DFT-r2SCAN gives Rb2ZnTiO4 [Cc] a formation energy of -2.37 eV/atom.
MACE-MPA-0 (machine-learned potential) gives TiNbMo2 [Fm-3m] a longitudinal speed of sound in a polycrystal of 5.259 km/s, a transverse speed of sound in a polycrystal of 2.088 km/s and an elastic Debye temperature of 276.3 K.
DFT-PBEsol gives TaNbMo [P3m1, #156] a formation energy of -0.08 eV/atom.
DFT-r2SCAN predicts that CuRuO3 [C2, #5] has a net magnetic moment of 0.00 μB/atom.
HSE06@PBE gives LuGa3O6 [R3] a calculated band gap of 4.30 eV.
DFT-PBEsol gives beta-cristobalite SiO2 [I-42d] (+2% biaxial strain in the (001) plane) a lowest optical phonon at the zone centre (negative if imaginary) of 106.1 cm⁻¹.
DFT-r2SCAN predicts that Sr2NbMoO6 [C2, #5] has a magnetisation of 0.00 T and a lead of parallel spins over the best other order of -245 meV per magnetic atom.
DFT-PBEsol gives rutile HfO2 (+2% uniaxial strain along [110]) a static dielectric constant of 28.2. Experimentally, unstrained HfO2 (phase not stated) has a static permittivity of 21 (approximate value).
r²SCAN+U predicts that Ba2CrO4 [Pnma, #62] has a density of 5.47 g/cm³ and an energy above competing phases of -24 meV/atom.
DFT-r2SCAN predicts that Li2Pd3Cu2 [P-3m1, #164] has a net magnetic moment of 0.00 μB/atom.
DFT-r2SCAN predicts that Li2FeO3 [C2, #5] has a density of 3.89 g/cm³, an energy above competing phases of 9 meV/atom and a cohesive energy of 4.62 eV/atom.
DFT-PBE gives MnFeIr4 [P4/mmm, #123] a net magnetic moment of 0.00 μB/atom.
DFT-PBE gives YInN2 [R-3m, #166] (remark: doubtful) a hole mass (harmonic mean over directions) of 0.428 m_e.
r²SCAN+rVV10 gives a La3InB(100) slab [Pm-3m, #221] a surface energy of 0.86 J/m2.
DFT-PBE gives LaYSc2O6 [P2_1/m, #11] a density of 5.27 g/cm³, an energy above competing phases of 29 meV/atom and a cohesive energy of 7.05 eV/atom.
r²SCAN+rVV10 gives BaPb4S5 [R-3m, #166] a density of 6.81 g/cm³ and a cohesive energy of 4.01 eV/atom.
PBE0 predicts that WS3 [Pm-3m, #221] (-1.2% biaxial strain in the (111) plane) has a calculated band gap of 0.00 eV.
DFT-PBEsol predicts that breithauptite (NiSb) [P6_3/mmc, #194] (+1.5% uniaxial strain along [0001]) (remark: without LO-TO splitting) has a highest zone-center phonon frequency of 250 cm-1.
r²SCAN+rVV10 predicts that CeBiSe2F2 [R-3m, #166] has a calculated band gap of 0.83 eV.
r²SCAN with independent particles and HSE06's gap gives SbOBr [P2_1/m, #11] an absorption coefficient at 350 nm of 16.98 per μm.
PET-OMAD, anharmonic (SCPH), static frequency at 300 K (on a structure that the potential relaxed and DFT didn't) predicts that RbNa5As2 [P4/mmm] (temperature: 300) has a static frequency of the lowest optical mode at Γ at 300 K by SCPH in a learned potential of 24 cm⁻¹.
an independent-particle absorption spectrum (r²SCAN, shifted to HSE06's gap) gives EuB2O3F2 [P31m] (gap: HSE06, wavelength: 589, thickness: 500) a Abbe number of 61.2.
PET-OMat, anharmonic (SCPH) (on a structure that the potential relaxed and DFT didn't) predicts that MnPaF6 [Fm-3m] (temperature: 300) has a lowest static frequency in the superlattice at 300 K by SCPH in a learned potential of 25 cm⁻¹, a static frequency of the softest mode that doubles the cell at 300 K by SCPH in a learned potential of 31 cm⁻¹, an anharmonicity σ at 300 K by SCPH in a learned potential of 0.30, a vibrational free energy at 300 K by SCPH in a learned potential of -12.5 meV per atom and a temperature from which it is stable by SCPH in a learned potential of 0.0 K.
DFT-r2SCAN gives UMn3B2 [P6/mmm, #191] a volume of 11.8 Å³/atom.